Computed values

compound	symmetry	case	method	result
rock-salt vanadium carbide	Fm-3m, No. 225	-	DFT-r2SCAN	density of states at the Fermi level 0.544 states/eV per atom; average Fermi velocity 4.863 10⁵ m/s
TiNbGeSi3	C2	+1% uniaxial strain along [100]	DFT-PBEsol	density of states at the Fermi level 0.249 states/eV per atom; strain energy 1.431 meV atom⁻¹; uniaxial stress (tension positive) 3.198 GPa